Computed values

With r2SCAN, we obtain for Zn5GaAl6 (C2/m) a spectral width of the hyperbolic regime of 0.00 eV and an interband ε$_2$ averaged over 800–2500 nm of 38.
Calculations on rhombohedral ZnGeAsP (R3m) with r2SCAN yield an elastic modulus c$_{11}$ of 143 GPa, an elastic modulus c$_{12}$ of 51.3 GPa, an elastic modulus c$_{13}$ of 26.8 GPa, an elastic modulus c$_{33}$ of 134 GPa, an elastic modulus c$_{44}$ of 35.2 GPa and an elastic modulus c$_{14}$ of -9.7 GPa.
Calculations on monoclinic Tl$_3$CrSb$_2$Se$_6$ (C2/m) with r²SCAN + spin-orbit coupling yield a magnetocrystalline anisotropy constant of 0.0007 MJ/m³ and a spin magnetization μ₀M of 0.11 T.
Calculations on S on Cd's site in Cd2SeS (P-4m2) with r²SCAN+rVV10 with HSE06 band edges yield a (1−/2−) charge transition level above the VBM of 1.61 eV and a (1−/2−) charge transition level below the CBM of 0.15 eV.
With r2SCAN, we obtain for amorphous Al59Sc41 oxynitride with 8% N (remark: a learned potential made the glass) a static dielectric constant of 14.573.
With r2SCAN, we obtain for cubic HfV$_2$O$_7$ (Pa$\bar{3}$) a conduction-band effective mass of 1.10 m0.
Calculations on a freestanding sheet of monoclinic PtS$_2$Cl$_2$ (C2/m) (2 layers) with HSE06+D3 yield a cleaving energy of 0.21 J m-2.
Calculations on monoclinic YP$_7$ (P2$_1$/c) with HSE06 + spin-orbit coupling yield an intrinsic carrier concentration at 600 K of 3.3e+15 cm^-3 and an intrinsic carrier concentration at 900 K of 2.4e+17 cm^-3.
With HSE06, we obtain for monoclinic In$_2$ScB$_2$N$_5$ (Cm) a calculated lowest direct bandgap of 2.515 eV.
With r²SCAN+rVV10, we obtain for Ta$_2$O$_5$-BaO-GeO$_2$ glass (24.2 mol% BaO and 14.5 mol% GeO$_2$, balance Ta$_2$O$_5$) (remark: a learned potential made the glass; this method failed its lab check; its conductivities tend to be low) a 100 K thermal conductivity by the Allen-Feldman (AF) method of 0.332 W/(m·K), a 150 K thermal conductivity by the Allen-Feldman (AF) method of 0.433 W/(m·K), a 200 K thermal conductivity by the Allen-Feldman (AF) method of 0.506 W/(m·K), a 250 K thermal conductivity by the Allen-Feldman (AF) method of 0.560 W/(m·K), a 400 K thermal conductivity by the Allen-Feldman (AF) method of 0.654 W/(m·K) and a 500 K thermal conductivity by the Allen-Feldman (AF) method of 0.685 W/(m·K).
With r2SCAN, we obtain for Sr7Os4O19 (C2/m) (at 300 K) a phononic part of the thermal conductivity of 1.8 W/(m·K), a phonon thermal conductivity of the isotopically pure crystal of 1.8 W/(m·K), a polycrystalline lattice thermal conductivity (100 nm grain size) of 1.5 W/(m·K), a lattice thermal diffusivity (D$_{lat}$) of 0.70 mm²/s, a constant-volume volumetric heat capacity ρc_v of 2.56 MJ/(m³ K) and a C$_v$-weighted anharmonic phonon linewidth as % of frequency of 3.0.
With r²SCAN+U, we obtain for ZnMnTi(PO4)3 (Cc) a magnetic moment at the Mn site of 3.29 μB.
With r²SCAN+rVV10, we obtain for the monoclinic Ba$_3$Si$_2$As$_4$ (010) surface (C2/c) (terminated by Ba over Ba and 2 As, from the bulk band edges) a surface IP of 3.36 eV.
With r²SCAN+U, we obtain for double perovskite Sm$_2$NiMnO$_6$ a vibrational free energy F$_{vib}$ at T = 50 K of 64 meV per atom, a vibrational free energy F$_{vib}$ at T = 100 K of 62 meV per atom, a vibrational free energy F$_{vib}$ at T = 200 K of 54 meV per atom, a vibrational free energy F$_{vib}$ at T = 298 K of 37 meV per atom, a vibrational free energy F$_{vib}$ at T = 600 K of -49 meV per atom and a vibrational free energy F$_{vib}$ at T = 1000 K of -220 meV per atom.
Calculations on orthorhombic Y$_3$RhIr$_2$ (Cmmm) with r2SCAN yield a density of states at the Fermi energy of 0.34 per eV per atom.
Calculations on monoclinic CaCoO$_3$ (P2$_1$/m) with r²SCAN+U yield a number of electrons in occupied 3d states per Co atom of 6.9, a band center ε_3d − E$_{VBM}$ of occupied Co states of -3.38 eV, a number of electrons in occupied 2p states per O atom of 5.0 and a band center ε_2p − E$_{VBM}$ of occupied O states of -2.54 eV.